According to HSE12+SOC, ordered SnCdSe₀.₅Te₁.₅ (space group R3m) (on the lattice of Sn2Ge2SeTe3) has a computed band gap of 0.00 eV. At the r²SCAN level, La₄ZrN₄ (space group C2/m) (remark: the magnetic order is undecided) shows a largest atomic moment of 0.06 μB, a magnetisation of 0.06 T and a size of the spin polarisation at Fermi level of 21 %. At the r2SCAN+rVV10 level, TlAgNpBr6 (space group P-31c) shows a formation energy of -1.21 eV/atom. According to r²SCAN, La₂Cu₅Ga (space group Cmcm) has an electrons per atom (filled shells, Ga 4s) of 1.3, a band centre from the Fermi level (filled shells, Ga 4s) of -6.23 eV, an electrons per atom (filled shells, Ga 4p) of 2.4 and a band centre from the Fermi level (filled shells, Ga 4p) of -1.76 eV. At the WC level, NaLuP₂O₆ (space group R3) shows an electron effective mass of 0.77 m_e. According to r2SCAN+rVV10, BaHBr(001) [P4/nmm] deposited on Cu₃NbS₄(110) [P-43m] has a shortest distance across of 2.31 Å. According to HSE06, Ti₂WP₂ (space group P4/mbm) has a volume of 13.9 Å³/atom. At the r2SCAN+rVV10 level, the (0001) surface of La5Bi3 (space group P63/mcm) (ending in La3Bi3 over 2 La) shows a work function of 3.30 eV. According to r²SCAN, Ba₂Ag₂WTe₅ (space group P-1) has a volume of 32.2 Å³/atom. At the HSE06 level, the Mg–Mg complex (Mg_Cu–Mg_Cu) in cuprite (Cu₂O) shows a binding energy (positive if they attract) (Mg_Cu(+1) + Mg_Cu(+1) → Mg_Cu–Mg_Cu(+2)) of 0.14 eV. According to r2SCAN+rVV10 shifted to the HSE06 gap, ZrSnS₄ (space group C2/m) has a refractive index at long wavelengths of 2.83, an electronic permittivity of 8.00, a refractive index at 589 nm of 3.41, a birefringence at long wavelengths of 0.415, a birefringence at 589 nm of 0.962 and an onset of direct absorption at 1 per μm of 1.74 eV. At the r²SCAN level, La₂AuO₄ (space group Cmce) shows a states at the Fermi level of 0.081 per eV per atom. At the PBEsol level, Cd5ZnS4Se2 (space group Cm) shows a shear modulus (Hill average) of 18.09 GPa, a Young's modulus (Hill average) of 49.29 GPa, a Poisson's ratio (Hill average) of 0.362, a longitudinal speed of sound in a polycrystal of 4.052 km/s, a transverse speed of sound in a polycrystal of 1.883 km/s and an elastic Debye temperature of 216.6 K. At the r2SCAN+U and HSE06 level, MnSc2TeO8 (space group Cmmm) shows a highest polar longitudinal frequency of 871 cm-1. According to r²SCAN, RbPuOsO₆ (space group Imma) has a magnetic moment of 0.37 μB/atom. At the PBEsol level, ordered TiPtGe₀.₅Si₀.₅ (space group R3m) shows a volume of 16.9 Å³/atom. At the r²SCAN level, Sc₂HfCo₉ (space group R-3m) shows a formation energy of -0.18 eV/atom. At the HSE06 level, a Sr₂CoN₂(001) slab (space group I4/mmm) (terminated by Sr over N, from the bulk band edges) shows a surface ionization energy of 2.87 eV. According to r2SCAN+U, BaMn(BO₃)₂ (space group R-3) has a field gradient Vzz (Ba) of -11.5 ×10²¹ V/m², a field gradient's asymmetry (Ba) of 0.00, a quadrupole coupling size (Ba) of 65.8 MHz, a highest NQR line (Ba) of 32.9 MHz, a field gradient Vzz (Mn) of 0.29 ×10²¹ V/m² and a field gradient's asymmetry (Mn) of 0.00. According to PET-OMAD-S (machine-learned potential), Ag₂CdSiS₂Se₂ (space group Fmm2) has a lowest optical phonon at the zone centre (negative if imaginary) of 28.95 cm⁻¹. According to r²SCAN, Li₃CeU₂Se₆ (space group C2/m) has an energy above hull of 16 meV/atom, a cohesive energy of 4.59 eV/atom and a density of 6.17 g/cm³. At the HSE06 level, the Nb–La complex (Nb_Zr–La_Zr) in m-ZrO₂ (remark: the host may rearrange around La_Zr–Nb_Zr(+2)) shows a transition level above valence band (+2/+1) of 0.28 eV and a transition level below conduction band (+2/+1) of 4.93 eV. According to r2SCAN with HSE06 band edges, H in an interstitial position (Hᵢ) in Sr₂Sc₂(B₂O₅)(BO₃)₂ (space group P-1) (in the growth that favours it most) has a formation energy with Fermi level in mid gap of 1.12 eV. At the r2SCAN+U level, Ni3Mn3V4O16 (space group R32) shows a computed band gap of 1.96 eV.